Calculations on orthorhombic LiY2Te3 (space group #71) with r2SCAN+rVV10 yield a mean net atomic charge of Li from Bader analysis of 0.90 e, a mean net atomic charge of Y from Bader analysis of 1.75 e and a mean net atomic charge of Te from Bader analysis of -1.47 e. With r2SCAN+rVV10, we obtain for orthorhombic Ba5Sn2Sb6 (space group #55) a mean net atomic charge of Ba from Bader analysis of 1.31 e, a mean net atomic charge of Sn from Bader analysis of 0.21 e and a mean net atomic charge of Sb from Bader analysis of -1.16 e.